DFT results

| formula | space group | method | AMSET-calculated hole mobility μh at 600 K [cm2/V·s] | peak thermoelectric power factor (PF) for holes calculated with AMSET at 600 K [μW/(cm K²)] | S (AMSET, p = 10¹⁹ cm⁻³, T = 600 K) [uV/K] | ZT_max (p-type, T = 600 K, κph assumed) | hole drift mobility along the second-best axis at T = 600 K from AMSET [cm2/V·s] | hole POP scattering rate at 600 K (undoped crystal) [per ps] |
|---|---|---|---|---|---|---|---|---|
| monoclinic Sr₅P₈ | C2/m, #12 | AMSET without the carriers' screening of phonons (r2SCAN's bands fitted to HSE06's, with spin-orbit coupling) | 6 | 3.7 | 404 | 0.21 | 6 | 287.6 |
| orthorhombic Cu₂HgSiS₄ | Pmn2₁, #31 | AMSET without the carriers' screening of phonons (r2SCAN's bands fitted to HSE06's, with spin-orbit coupling) | 5 | 10.5 | 474 | 0.41 | 4 | 250.3 |